Simulation summary

Q: What does r²SCAN+U give for SnScFe2O6 (P1, triclinic)?
A: The K0 is 187 GPa.

Q: What does GGA-PBEsol give for NiO2F (C2221, orthorhombic)?
A: The K0 is 100 GPa.

Q: What does r²SCAN give for BiScB2O6 (R-3, rhombohedral)?
A: The K0 is 151 GPa.

Q: What does GGA-PBEsol give for NiAgP (F-43m, cubic)?
A: The K0 is 141 GPa.

Q: What does r²SCAN give for LaPdAgGe2 (I-4m2)?
A: The K0 is 102 GPa.

Task: estimate the r²SCAN result for Zr2Mg (C2/m, monoclinic).
Answer: K0 73 GPa

Task: estimate the PET-OMat-S (machine-learned potential) result for V2MoIr (Fm-3m).
Answer: K0 240 GPa

Q: What does r²SCAN+rVV10 give for C10H10N6 (P-1)?
A: The K0 is 11 GPa.

Q: What does r²SCAN give for Pr3WO9B (P63, hexagonal)?
A: The K0 is 130 GPa.

Task: estimate the PET-OMat-S (machine-learned potential) result for Cu2Pd4CaSr3Ge6 (Cm, monoclinic).
Answer: K0 63 GPa

Q: What does r²SCAN+rVV10 give for SnHgCu2Te2S2 (Fmm2, orthorhombic)?
A: The K0 is 60 GPa.

Task: estimate the r²SCAN result for Ga4CaBaO8 (P-31m, trigonal).
Answer: K0 110 GPa

Task: estimate the r²SCAN+U result for Pb2MnO4 (P-421c).
Answer: K0 60 GPa

Task: estimate the r²SCAN result for Bi2B8O15 (bismuth octaborate) (P-1, triclinic).
Answer: K0 31 GPa

Q: What does rigid-ion Morse (force field) give for TiSiO4 (P21)?
A: The K0 is 7 GPa.

Task: estimate the SevenNet-0 (machine-learned potential) result for La5BaS8 (I-4, tetragonal).
Answer: K0 65 GPa

Q: What does GGA-PBEsol give for GeHfO3 (R3m, rhombohedral)?
A: The K0 is 130 GPa.

Q: What does AFQMC give for cubic CaSiO3 perovskite (Pm-3m)?
A: The K0 is 242 GPa.
Experimentally, it has a bulk modulus of 236 GPa (cubic perovskite, 300 K, isothermal, compression).

Q: What does r²SCAN give for Th4GeSb3 (P2/c, monoclinic)?
A: The K0 is 85 GPa.

Q: What does r²SCAN+rVV10 give for Li2GeO3 (Cmc21)?
A: The K0 is 79 GPa.

Task: estimate the r²SCAN result for MgGeB2O6 (R-3, rhombohedral).
Answer: K0 168 GPa

Task: estimate the PET-MAD-S 1.6 (machine-learned potential) result for Ir4Ta4NaBa3 (I4mm, tetragonal).
Answer: K0 50 GPa

Task: estimate the r²SCAN+U result for Co3LaO6 (C2/m, monoclinic).
Answer: K0 163 GPa

Q: What does GGA-PBEsol give for Mg5CuY (P4/mmm, tetragonal)?
A: The K0 is 45 GPa.

Task: estimate the r²SCAN+rVV10 result for Ta13RhO34 (P-1, triclinic).
Answer: K0 174 GPa

Task: estimate the r²SCAN result for YV6Sn6 (P6/mmm).
Answer: K0 129 GPa

Q: What does r²SCAN give for V2F5 (C2/c, monoclinic)?
A: The K0 is 64 GPa.

Task: estimate the r²SCAN result for MgCsAs (P4/nmm, tetragonal).
Answer: K0 22 GPa